Calculated properties

Formula, Space group, Functional, Remark, Result
orthorhombic HfZrSn2O8, Immm, r²SCAN+D3(BJ)-ATM, -, cell volume 297.1 Å³; number of formula units Z 2
CaAl2ZrO6, R32, r2SCAN, -, cell volume (hexagonal axes) 294.6 Å³; number of formula units Z 3
rhombohedral KZrSe2, R-3m, PBE, -, "unit cell volume (hexagonal axes, Z = 3) 309.6 Å³"
trigonal AgCu2, P-3m1, EAM (force field), -, cell volume (3 atoms) 41.49 Å³
LaCoSb2, P4/nmm, r2SCAN, -, unit cell volume (Z = 2) 198.3 Å³; volume per atom 24.79 Å³
Ti2NbTa2C5, R3m, PET-OMat-S (machine-learned potential), -, cell volume (hexagonal axes) 326.4 Å³; number of formula units Z 3
orthorhombic HfTi2Ni3Sn3, Imm2, PBEsol, -, volume of the conventional unit cell 314.5 Å³; number of atoms in the cell 18; volume per atom 17.47 Å³
Ag2In2SeS3, C2, r²SCAN+rVV10, -, volume of the unit cell 399.8 Å³; number of formula units Z 2; volume per atom 24.99 Å³
rhombohedral CsRbHCl, R3m, PBEsol+D3(BJ), -, "unit-cell volume (hexagonal axes, Z = 3) 377.4 Å³"
tetragonal K2ICl, P4/mmm, PBE, -, unit-cell volume 160.7 Å³; number of formula units Z 1
monoclinic W3Pt, P2_1/m, r2SCAN, -, unit cell volume (Z = 6) 375.1 Å³; volume per atom 15.63 Å³
Zr3MoCu2, P4/mmm, r2SCAN, -, conventional cell volume (Z = 1) 106.9 Å³
orthorhombic AlNi5, Cmmm, PBEsol, -, cell volume (12 atoms) 128.4 Å³
tetragonal CsRbAg2F6, I422, PET-MAD-S 1.6 (machine-learned potential), doubtful, cell volume V 339.3 Å³; number of formula units Z 2
monoclinic Sn5SiC6, Cm, PET-OMat-S (machine-learned potential), -, unit cell volume (Z = 2) 375.3 Å³
Lu15BiV16O64, I-4m2, r2SCAN, -, volume of the unit cell 2465 Å³; number of atoms in the cell 192
tetragonal Cu15Zn8InGe8S32, P-4, r²SCANh, -, unit-cell volume 1216 Å³; number of formula units Z 1; volume per atom 19.00 Å³
monoclinic HfTiVTa2C5, Pm, MACE-MPA-0 (machine-learned potential), -, unit-cell volume 216.9 Å³; number of atoms in the cell 20
orthorhombic YCoIn2, Cmcm, PBEsol, -, unit cell volume (16 atoms) 318.6 Å³; volume per atom 19.91 Å³
Co2WSi3, P-4m2, SOGGA, -, cell volume 79.34 Å³; number of formula units Z 1
tetragonal BaCuAsF, P4/nmm, PET-MAD-S 1.6 (machine-learned potential), -, conventional cell volume 163.8 Å³; number of atoms in the cell 8
orthorhombic LuNiAl2, Cmcm, PBEsol, -, unit cell volume (Z = 4) 264.1 Å³
triclinic AuSb4P5, P-1, r²SCAN+rVV10, -, cell volume 970.4 Å³; number of formula units Z 4
cubic HfSn, P2_13, r2SCAN, -, unit-cell volume 179.7 Å³; number of formula units Z 4; volume per atom 22.46 Å³